We ran r2SCAN on PdLi2Se2 (Immm, no. 71) and found that its conventional cell volume (10 atoms) is 191.3 Å³.
When CuNaS (P6_3/mmc, no. 194) is calculated with LDA, the conventional cell volume is 100.5 Å³ and the number of formula units Z is 2.
We ran r2SCAN on Hf2In5 (P4/mbm) and found that its conventional cell volume is 324.9 Å³ and its number of atoms in the cell is 14.
We ran r2SCAN on Al2In3P2As3 (Cm, no. 8) and found that its conventional cell volume is 499.5 Å³ and its number of formula units Z is 2.
When Al3Ga9Sc7Y9La3SbO48 (R3, no. 146) is calculated with r2SCAN, the conventional cell volume (hexagonal axes, 240 atoms) is 2990 Å³ and the volume per atom is 12.46 Å³.
We ran r2SCAN+rVV10 on Nb3K3Si2O13 (P-62m, no. 189) and found that its conventional cell volume is 553.6 Å³ and its number of formula units Z is 2.
We ran HSE06 on InAu2PdAg (P3m1, no. 156) and found that its conventional cell volume is 98.34 Å³ and its number of atoms in the cell is 5.
When VLi5O4 (Pmn2_1, no. 31) is calculated with PBE+U, the conventional cell volume is 192.2 Å³ and the number of formula units Z is 2.
We ran AM05+U on YZrAl4 (F-43m) and found that its conventional cell volume is 444.6 Å³ and its number of formula units Z is 4.
We ran r2SCAN on Li14MgNi3N6 (P31m) and found that its conventional cell volume (24 atoms) is 261.6 Å³ and its volume per atom is 10.90 Å³.
We ran r2SCAN on Sc4PSb3 (Cmmm) and found that its conventional cell volume (16 atoms) is 379.0 Å³.
When Ti2CrNa2S6 (C2/m, no. 12) is calculated with r2SCAN, the conventional cell volume (22 atoms) is 430.3 Å³ and the volume per atom is 19.56 Å³.
When PtRuCaSi2 (I-4m2, no. 119) is calculated with MACE-MPA-0 (machine-learned potential), the conventional cell volume (10 atoms) is 171.1 Å³.
When NbTiN2 (P3m1, no. 156) is calculated with LDA, the conventional cell volume (Z = 1) is 48.43 Å³ and the volume per atom is 12.11 Å³.
When Be27Fe6B4 (R-3m, no. 166) is calculated with r2SCAN, the conventional cell volume (hexagonal axes, 111 atoms) is 864.7 Å³.
When Cu2Ni (I4/mmm, no. 139) is calculated with CHGNet 0.3.0 (machine-learned potential), the conventional cell volume (Z = 2) is 68.40 Å³.
We ran r2SCAN on TiCu2Rb2S4 (P4_2/mcm, no. 132) and found that its conventional cell volume (Z = 2) is 415.6 Å³ and its volume per atom is 23.09 Å³.
When Pt6HgSn (R-3m) is calculated with PBEsol, the conventional cell volume (hexagonal axes) is 390.7 Å³ and the number of atoms in the cell is 24.
We ran PBEsol on Mg2CdZnO4 (Cmmm) and found that its conventional cell volume (16 atoms) is 168.2 Å³.
We ran rev-vdW-DF2 on WSnSe4 (P2/m, no. 10) and found that its conventional cell volume (6 atoms) is 143.8 Å³ and its volume per atom is 23.97 Å³.
When CaAl2Si2O7(OH)2·H2O (Cmcm) is calculated with AM05, the conventional cell volume (76 atoms) is 680.2 Å³.
We ran r2SCAN on alpha-SnS (Pnma) and found that its conventional cell volume is 203.9 Å³ and its number of formula units Z is 4.
We ran r2SCAN+U on CrCuBaF7 (C2, no. 5) and found that its conventional cell volume is 519.2 Å³, its number of atoms in the cell is 40 and its volume per atom is 12.98 Å³.
We ran r2SCAN+D4 on CdSbO3 (R3, no. 146) and found that its conventional cell volume (hexagonal axes) is 401.4 Å³, its number of atoms in the cell is 30 and its volume per atom is 13.38 Å³.
We ran PBE on zinc-blende ZnSe (F-43m) and found that its conventional cell volume is 188.3 Å³ and its number of formula units Z is 4.
When Bi4GeS7 (P-3m1, no. 164) is calculated with r2SCAN+rVV10, the conventional cell volume is 300.7 Å³ and the number of formula units Z is 1.
We ran vdW-DF2 on ZnPt3Sb2 (Cmcm, no. 63) and found that its conventional cell volume is 533.3 Å³ and its number of atoms in the cell is 24.
We ran PBEsol on GeSi2Sb4 (P2_1/m, no. 11) and found that its conventional cell volume (Z = 2) is 440.2 Å³.
We ran r2SCAN+rVV10 on RuRbCl6 (R-3m, no. 166) and found that its conventional cell volume (hexagonal axes, 24 atoms) is 633.6 Å³.
When γ-CuBr (F-43m, no. 216) is calculated with SevenNet-0 (machine-learned potential), the conventional cell volume is 184.9 Å³ and the number of formula units Z is 4.
We ran r2SCAN+rVV10 on AgTmPo2 (P-42_1m, no. 113) and found that its conventional cell volume is 243.0 Å³, its number of formula units Z is 2 and its volume per atom is 30.37 Å³.
We ran r2SCAN+rVV10 on PuSm3Rb4S8 (R-3m, no. 166) and found that its conventional cell volume (hexagonal axes) is 1355 Å³ and its number of formula units Z is 3.